an amorphous AlSmO₃/4H-SiC stack was studied in dielectric-dependent PBE0 (remark: a learned potential made the glass; 4f levels left out), where its theoretical insulator gap equals 6.228 eV. an amorphous TiₓZr₁₋ₓO₂ (x = 0.9)/4H-SiC stack was studied in dielectric-dependent PBE0 (remark: a learned potential made the glass), where its theoretical insulator gap equals 4.836 eV. an amorphous Al₂Sr₂O₅/WS₂ monolayer stack was studied in dielectric-dependent PBE0 (remark: a learned potential made the glass; this method failed its lab check), where its theoretical insulator gap equals 6.143 eV. an amorphous Ca₂Y₂O₅/4H-SiC stack was studied in dielectric-dependent PBE0 (remark: a learned potential made the glass), where its theoretical insulator gap equals 5.329 eV.